Computed values

We ran r2SCAN+rVV10 on huangite (CaAl6(SO4)4(OH)12) and found that its field gradient Vzz (Ca) is -3.19 ×10²¹ V/m², its field gradient's asymmetry (Ca) is 0.00, its quadrupole coupling size (Ca) is 3.15 MHz, its highest NQR line (Ca) is 0.675 MHz, its field gradient Vzz (Al) is 2.54 ×10²¹ V/m² and its field gradient's asymmetry (Al) is 0.07.

When Cu3Ti2Ta2O12 (space group C2/m, monoclinic) is calculated with r2SCAN shifted to the HSE06 gap, the refractive index at long wavelengths is 2.29, the electronic permittivity is 5.22, the refractive index at 589 nm is 2.38, the birefringence at long wavelengths is 0.022, the birefringence at 589 nm is 0.028 and the Abbe number is 18.

We ran HSE06 + SOC on AgIn2AsS2 (space group I-4m2) and found that its undoped carriers of each sign (600 K) is 7.8e+15 per cm³ and its undoped carriers of each sign (900 K) is 2.1e+17 per cm³.

We ran r²SCAN on Na substituting for Sr (9-fold site) in Sr5Ag2In (space group Fmmm) (1 in 20) and found that its density of states within about 0.4 eV of the Fermi level is 0.680 states/eV per atom.

We ran r²SCAN on ZrNbMn4 (space group R3m, rhombohedral) and found that its shear modulus is 89.3 GPa, its Young's modulus is 200 GPa, its Poisson ratio is 0.12, its density is 7.10 g/cm³, its hydrostatic bulk modulus is 86.8 GPa and its universal anisotropy index is 0.09.

We ran r²SCAN on β-barium metaphosphate and found that its distance to the next valence band is 0.00 eV.

We ran MACE-MPA-0 (machine-learned potential) on Tl2PbI4 (space group C2/m, monoclinic) and found that its lowest optical phonon at the zone centre (negative if imaginary) is 17.86 cm⁻¹.

When HfZrTiSe5S (space group Cm) is calculated with r2SCAN+D3(BJ), the highest zone-centre vibration of the computed cell is 314.8 cm⁻¹.